Calculations on La(Sr) in monoclinic Sr2SiO4 (Wyck. 4e, frac. coords [0.31, 0.16, 0.08]) with r2SCAN with HSE06 band edges (remark: further charges may be stable) yield a number of singly occupied orbitals in the +1 charge state of 0.00 and a number of singly occupied orbitals in the 0 charge state of 1.